Computed values

crystal  space group  functional  result
orthorhombic Ca-Pd-Zn-Al compound Ca2Pd2ZnAl  #72  r²SCAN  electrons per atom (filled shells, Pd 4d) 9.6; band centre from the Fermi level (filled shells, Pd 4d) -3.36 eV; electrons per atom (filled shells, Zn 3d) 10; band centre from the Fermi level (filled shells, Zn 3d) -7.38 eV; electrons per atom (filled shells, Al 3p) 2.5; band centre from the Fermi level (filled shells, Al 3p) -3.22 eV
rhombohedral thallium thulium sulfide TlTmS2  #166  r2SCAN+rVV10  electrons per atom (filled shells, Tl 6s) 1.9; band centre from the valence band top (filled shells, Tl 6s) -4.67 eV; electrons per atom (filled shells, Tl 6p) 0.9; electrons per atom (filled shells, Tm 5d) 1.8; electrons per atom (filled shells, S 3p) 4.7; band centre from the valence band top (filled shells, S 3p) -2.70 eV
tetragonal lanthanum rhodium copper antimonide La2RhCu3Sb4  #115  r²SCAN  electrons per atom (filled shells, La 5d) 2.2; band centre from the Fermi level (filled shells, La 5d) -2.69 eV; electrons per atom (filled shells, La 4f) 0.2; band centre from the Fermi level (filled shells, La 4f) -1.66 eV; electrons per atom (filled shells, Rh 4d) 8.5; band centre from the Fermi level (filled shells, Rh 4d) -2.22 eV
monoclinic strontium manganese tantalum oxide Sr2MnTaO6  #12  r2SCAN+U  electrons per atom (filled shells, Mn 3d) 4.9; band centre from the valence band top (filled shells, Mn 3d) -3.97 eV; electrons per atom (filled shells, Ta 5d) 2.4; band centre from the valence band top (filled shells, Ta 5d) -4.85 eV; electrons per atom (filled shells, O 2p) 5.1; band centre from the valence band top (filled shells, O 2p) -3.39 eV
triclinic ZnRe2O8·4H2O  #2  r2SCAN+rVV10  electrons per atom (filled shells, Zn 3d) 9.9; band centre from the valence band top (filled shells, Zn 3d) -3.19 eV; electrons per atom (filled shells, Re 5d) 3.9; band centre from the valence band top (filled shells, Re 5d) -4.46 eV; electrons per atom (filled shells, O 2p) 4.8; band centre from the valence band top (filled shells, O 2p) -2.61 eV
La2PdSi3  P6/mmm  r²SCAN  electrons per atom (filled shells, Si 3p) 2.9; band centre from the Fermi level (filled shells, Si 3p) -3.06 eV
orthorhombic La-Pd-Au compound La2PdAu  #38  r²SCAN  electrons per atom (filled shells, Au 5d) 9.5; band centre from the Fermi level (filled shells, Au 5d) -5.22 eV
monoclinic barium palladium antimonide Ba3Pd2Sb4  #12  r2SCAN+rVV10  electrons per atom (filled shells, Ba 5p) 6.0; band centre from the Fermi level (filled shells, Ba 5p) -13.80 eV; electrons per atom (filled shells, Pd 4d) 9.4; band centre from the Fermi level (filled shells, Pd 4d) -3.10 eV; electrons per atom (filled shells, Sb 5s) 1.7; band centre from the Fermi level (filled shells, Sb 5s) -9.34 eV
BiMnS2Br  C2/m  r²SCAN  electrons per atom (filled shells, Bi 6s) 1.9; band centre from the valence band top (filled shells, Bi 6s) -10.49 eV; electrons per atom (filled shells, Bi 6p) 2.2; electrons per atom (filled shells, Mn 3d) 5.3; band centre from the valence band top (filled shells, Mn 3d) -2.73 eV; electrons per atom (filled shells, S 3p) 4.8
La2Cr2Ge2N  C2/m  r²SCAN  electrons per atom (filled shells, La 5d) 2.0; band centre from the Fermi level (filled shells, La 5d) -2.31 eV; electrons per atom (filled shells, La 4f) 0.2; band centre from the Fermi level (filled shells, La 4f) -1.79 eV; electrons per atom (filled shells, Cr 3d) 4.8; band centre from the Fermi level (filled shells, Cr 3d) -1.91 eV
trigonal calcium scandium plutonium oxide CaScPuO6  #163  r2SCAN+U  electrons per atom (filled shells, O 2p) 4.7; band centre from the valence band top (filled shells, O 2p) -2.06 eV
triclinic Na3Ag2HP4O14  #2  r²SCAN  electrons per atom (filled shells, O 2p) 5.0; band centre from the valence band top (filled shells, O 2p) -3.32 eV